Simulation summary

| crystal | space group | system | functional | remark | result |
|---|---|---|---|---|---|
| C$_{16}$H$_{11}$OCl | P1 | - | r2SCAN+rVV10 | - | slope of E$_{g}$ versus pressure -124 meV/GPa; computed slope of E$_{g}$ versus the natural logarithm of volume 1.44 eV; computed derivative of the smallest direct gap with respect to ln V 1.44 eV; bulk modulus (K) 11.7 GPa |
| potassium dichloroiodate | R-3m | neutral I antisite on the Cl site (ICl), 28-atom cell, from the pure elements | PET-OMat-S+D3(BJ) (machine-learned potential) | - | energy of formation 0.7 eV |
| 2H-MoS2 | P63/mmc | P on S's site next to a vacancy of Mo | HSE | P_S–v_Mo can rearrange into a lower defect | total magnetic moment in charge state -2 1 Bohr magnetons |
| Ca3GaN3 | P63/m | at 300 K | r²SCAN | - | force from third-order IFCs as % of that from second-order IFCs at classical thermal displacements 17; percentage of the inverse lifetime of heat-carrying phonons due to four-phonon collisions 3; coherences' conductivity κ$_{C}$ as a percentage of total lattice thermal conductivity 3 |
| KNpTe$_{2}$ | R-3m | - | r2SCAN+rVV10 | - | μ_0M_s 0.32 T |
| Sr$_{2}$CaAl$_{2}$As$_{4}$ | C2/m | - | HSE06 with spin–orbit coupling | - | intrinsic electrical conductivity divided by the relaxation time at 600 K 0.0034 ×10¹⁸ per Ω m s; intrinsic electrical conductivity divided by the relaxation time at 900 K 0.079 ×10¹⁸ per Ω m s |
| orthorhombic CaTiO$_{3}$(001)/cubic GaAs(110) | - | - | r2SCAN+rVV10 | - | W$_{sep}$ 1.24 J/m²; minimum atom–atom distance between film and substrate 1.97 Å; interface dipole barrier -1.74 eV |
| Lu$_{3}$GaC | Pm-3m | - | r²SCAN | - | cell volume per atom 21 Å^3/atom |